{"compound": "SnLi2O3", "space_group": "C2/c", "method": "DFT (r2SCAN)", "unit cell volume [Å³]": 281.4, "number of formula units Z": 4}
{"compound": "MnCo4Zn2", "space_group": "Cmmm", "method": "DFT (r2SCAN)", "cell volume V [Å³]": 174.4, "number of formula units Z": 2}
{"compound": "MoSiB4", "space_group": "P6/mmm", "method": "DFT (PBEsol)", "cell volume V (Z = 1) [Å³]": 52.72}
{"compound": "GaSi2Sb", "space_group": "P-421m", "method": "r²SCAN+rVV10", "unit-cell volume (48 atoms) [Å³]": 1149}
{"compound": "CoPtO2", "space_group": "R-3m", "method": "DFT (PBEsol)", "cell volume V (hexagonal axes, Z = 3) [Å³]": 121.0}
{"compound": "15R-SiC", "method": "revPBE0", "volume of the unit cell (hexagonal axes) [Å³]": 310.7, "number of formula units Z": 15}
{"compound": "NbAlCa2O6", "space_group": "P4/mmm", "method": "DFT (PBE)", "unit cell volume (Z = 1) [Å³]": 118.3, "volume per atom [Å³]": 11.83}
{"compound": "MnK2Cl6", "space_group": "Fm-3m", "method": "r²SCAN+U", "conventional cell volume (Z = 4) [Å³]": 915.5}